Computed values

[PET-MAD-S 1.6+D3(BJ) (machine-learned potential)] MgZrTeO₆ [P312], +1% biaxial strain parallel to (112̄0) (remark: without LO-TO splitting): highest zone-center phonon frequency = 676 cm-1
[N12] MoB₄ [Immm] (remark: without LO-TO splitting): highest zone-center phonon frequency = 871 cm-1
[PBEsol] ZrNbRu2Co2 [Imm2] (remark: without LO-TO splitting): highest zone-center phonon frequency = 320 cm-1
[SevenNet-0 (machine-learned potential)] In₃AlN₂As₂ [C2] (remark: without LO-TO splitting): highest zone-center phonon frequency = 547 cm-1
[PET-OMat-S (machine-learned potential)] corundum-type V2O3 [R-3c], -3.6% biaxial strain in the (10-10) plane (remark: without LO-TO splitting): highest zone-center phonon frequency = 685 cm-1
[r2SCAN] NaTiO(AsO₄) [P2₁/c] (remark: without LO-TO splitting): highest zone-center phonon frequency = 950 cm-1
[MACE-MPA-0 (machine-learned potential)] BaLaNaS₃ [Cmcm] (remark: without LO-TO splitting): highest zone-center phonon frequency = 301 cm-1
[r2SCAN] BaRuO4 [P21/c] (remark: without LO-TO splitting): highest zone-center phonon frequency = 858 cm-1
[r2SCAN] LuScIn₄S₈ [C2/m], -2% biaxial strain parallel to (010) (remark: without LO-TO splitting): highest zone-center phonon frequency = 304 cm-1
[HSE06] Ni₃Zn [P4/mmm] (remark: without LO-TO splitting): highest zone-center phonon frequency = 272 cm-1
[PET-OMat-S (machine-learned potential)] Y₄PdNi [C2/c] (remark: without LO-TO splitting): highest zone-center phonon frequency = 172 cm-1
[PET-OMat-S+D3(BJ) (machine-learned potential)] CH₃Cl [Cmc2₁], external pressure of 3 GPa (remark: without LO-TO splitting): highest zone-center phonon frequency = 3124 cm-1
[r2SCAN] MgIn2P2 [P63/mmc] (remark: without LO-TO splitting): highest zone-center phonon frequency = 300 cm-1
[PBEsol] Mg₂ScPd₂ [C2/m], under uniaxial strain of +0.8% in the [001] direction (remark: without LO-TO splitting): highest zone-center phonon frequency = 280 cm-1
[HSE06] BaNiAs [P6̄m2] (remark: without LO-TO splitting): highest zone-center phonon frequency = 224 cm-1
[rVV10] Sb4Te2S [R-3m] (remark: without LO-TO splitting): highest zone-center phonon frequency = 186 cm-1